{"compound": "intermetallic MgPd3Au2", "space_group": "Cmmm", "method": "r²SCAN", "unscreened Drude ħω_p [eV]": 5.46, "lowest principal unscreened plasma frequency [eV]": 5.21, "−Re(ε)/Im(ε) at a wavelength of 633 nm": 0.41, "solar absorptance of an opaque sample [%]": 36, "T_lum (film thickness 10 nm) [%]": 29, "hyperbolic bandwidth [eV]": 0.00}
{"compound": "intermetallic TiRhPtIn", "space_group": "I-4m2", "method": "r²SCAN", "unscreened Drude ħω_p [eV]": 2.38, "lowest principal unscreened plasma frequency [eV]": 1.83, "first (lowest) plasmon energy [eV]": 12.47, "solar absorptance of an opaque sample [%]": 46, "T_lum (film thickness 10 nm) [%]": 17, "hyperbolic bandwidth [eV]": 0.00}
{"compound": "intermetallic SrRhPtGa2", "space_group": "I-4m2", "method": "r²SCAN", "unscreened Drude ħω_p [eV]": 4.36, "lowest principal unscreened plasma frequency [eV]": 3.77, "first (lowest) plasmon energy [eV]": 13.54, "−Re(ε)/Im(ε) at a wavelength of 633 nm": 0.16, "solar absorptance of an opaque sample [%]": 41, "T_lum (film thickness 10 nm) [%]": 27}
{"compound": "TiH2Te2", "space_group": "C2/m", "method": "r2SCAN+rVV10", "unscreened Drude ħω_p [eV]": 2.28, "lowest principal unscreened plasma frequency [eV]": 0.11, "first (lowest) plasmon energy [eV]": 16.02, "solar absorptance of an opaque sample [%]": 63, "T_lum (film thickness 10 nm) [%]": 60, "hyperbolic bandwidth [eV]": 0.13}
{"compound": "intermetallic TiPd7Cu4", "space_group": "P-3m1", "method": "r²SCAN", "unscreened Drude ħω_p [eV]": 3.57, "lowest principal unscreened plasma frequency [eV]": 3.12, "−Re(ε)/Im(ε) at a wavelength of 633 nm": 0.38, "solar absorptance of an opaque sample [%]": 34, "T_lum (film thickness 10 nm) [%]": 20, "hyperbolic bandwidth [eV]": 0.00}
{"compound": "yttrium manganese indium carbide Y2MnInC", "space_group": "P4/mmm", "method": "r²SCAN", "unscreened Drude ħω_p [eV]": 3.24, "lowest principal unscreened plasma frequency [eV]": 2.89, "first (lowest) plasmon energy [eV]": 13.75, "solar absorptance of an opaque sample [%]": 50, "T_lum (film thickness 10 nm) [%]": 26, "hyperbolic bandwidth [eV]": 0.00}
{"compound": "Ba3Ag4Al4", "space_group": "I-43m", "method": "r²SCAN", "unscreened Drude ħω_p [eV]": 2.32, "first (lowest) plasmon energy [eV]": 9.89, "−Re(ε)/Im(ε) at a wavelength of 633 nm": 0.05, "solar absorptance of an opaque sample [%]": 44, "T_lum (film thickness 10 nm) [%]": 28, "mean imaginary part of the interband dielectric function from 800 to 2500 nm": 33}
{"compound": "Y3SiSe2", "space_group": "Immm", "method": "r²SCAN", "unscreened Drude ħω_p [eV]": 4.02, "lowest principal unscreened plasma frequency [eV]": 3.85, "first (lowest) plasmon energy [eV]": 16.45, "solar absorptance of an opaque sample [%]": 61, "T_lum (film thickness 10 nm) [%]": 48, "hyperbolic bandwidth [eV]": 0.00}
{"compound": "bismuth nickel telluride BiNi2Te3", "space_group": "R-3m", "method": "r2SCAN+rVV10", "unscreened Drude ħω_p [eV]": 4.34, "lowest principal unscreened plasma frequency [eV]": 3.22, "first (lowest) plasmon energy [eV]": 17.54, "−Re(ε)/Im(ε) at a wavelength of 633 nm": 0.32, "solar absorptance of an opaque sample [%]": 39, "T_lum (film thickness 10 nm) [%]": 28}
{"compound": "cobalt thorium bromide CoTh2Br2", "space_group": "C2/m", "method": "r2SCAN+rVV10", "unscreened Drude ħω_p [eV]": 2.37, "lowest principal unscreened plasma frequency [eV]": 0.22, "first (lowest) plasmon energy [eV]": 1.76, "optical transparency window width ΔE above the plasmon [eV]": 0.00, "solar absorptance of an opaque sample [%]": 65, "T_lum (film thickness 10 nm) [%]": 45}
{"compound": "CrCo5P", "space_group": "P4/mmm", "method": "r²SCAN", "unscreened Drude ħω_p [eV]": 3.35, "lowest principal unscreened plasma frequency [eV]": 3.01, "first (lowest) plasmon energy [eV]": 18.89, "−Re(ε)/Im(ε) at a wavelength of 633 nm": 0.08, "solar absorptance of an opaque sample [%]": 36, "T_lum (film thickness 10 nm) [%]": 13}
{"compound": "Cu2Zn7", "space_group": "P-31m", "method": "r²SCAN", "unscreened Drude ħω_p [eV]": 8.57, "first (lowest) plasmon energy [eV]": 12.18, "−Re(ε)/Im(ε) at a wavelength of 633 nm": 1.2, "solar absorptance of an opaque sample [%]": 18, "T_lum (film thickness 10 nm) [%]": 16, "hyperbolic bandwidth [eV]": 0.00}
{"compound": "Cs2SrNpO6", "space_group": "Fm-3m", "method": "r²SCAN", "unscreened Drude ħω_p [eV]": 0.79, "first (lowest) plasmon energy [eV]": 0.80, "optical transparency window width ΔE above the plasmon [eV]": 0.87, "solar absorptance of an opaque sample [%]": 82, "T_lum (film thickness 10 nm) [%]": 84, "mean imaginary part of the interband dielectric function from 800 to 2500 nm": 0.44}
{"compound": "strontium copper silicide SrCuSi3", "space_group": "I4mm", "method": "r²SCAN", "unscreened Drude ħω_p [eV]": 5.36, "lowest principal unscreened plasma frequency [eV]": 2.33, "first (lowest) plasmon energy [eV]": 14.89, "solar absorptance of an opaque sample [%]": 42, "T_lum (film thickness 10 nm) [%]": 19, "hyperbolic bandwidth [eV]": 0.05}
{"compound": "intermetallic Mg2Zn3", "space_group": "Cmce", "method": "r²SCAN", "unscreened Drude ħω_p [eV]": 5.25, "lowest principal unscreened plasma frequency [eV]": 4.23, "first (lowest) plasmon energy [eV]": 11.54, "−Re(ε)/Im(ε) at a wavelength of 633 nm": 0.84, "solar absorptance of an opaque sample [%]": 24, "T_lum (film thickness 10 nm) [%]": 13}
{"compound": "strontium lanthanum platinum arsenide SrLaPt2As2", "space_group": "P-3m1", "method": "r²SCAN", "unscreened Drude ħω_p [eV]": 3.63, "lowest principal unscreened plasma frequency [eV]": 0.57, "first (lowest) plasmon energy [eV]": 13.56, "solar absorptance of an opaque sample [%]": 53, "T_lum (film thickness 10 nm) [%]": 48, "hyperbolic bandwidth [eV]": 0.33}